Calculated properties

Ta<sub>4</sub>W<sub>2</sub>Ga<sub>3</sub>C<sub>3</sub> [C2/c, No. 15]
functional: DFT (r2SCAN)
ρλ along the worst axis: 34.3 ×10⁻¹⁶ Ω m²

YPd<sub>4</sub>Au<sub>8</sub> [I4/mmm, No. 139]
functional: DFT (r2SCAN)
ρλ along the worst axis: 19.9 ×10⁻¹⁶ Ω m²

TaNi<sub>2</sub>Ru [P4/mmm, No. 123]
functional: DFT (r2SCAN)
ρλ along the worst axis: 18.4 ×10⁻¹⁶ Ω m²
current spin polarization: -6 %

Ta<sub>6</sub>Mo [C2/m, No. 12]
functional: DFT (r2SCAN)
ρλ along the worst axis: 9.83 ×10⁻¹⁶ Ω m²